BeSiSe3 (Cc, #9), bands: hse06, direction: fastest, kelvin: 300, field: 100, length: 50 by ensemble Monte Carlo (on r²SCAN's valleys corrected by HSE06) (remark: with couplings borrowed from higher states) -> electron mobility along the field by Monte Carlo 59 cm²/(V s)